rhombohedral Ni₃Se₂(011̄2)/tetragonal ZrO₂(001) interface, lattice match 4; r2SCAN+rVV10 (remark: this method failed a lab check: work of separation); work of separation: 0.496 J m-2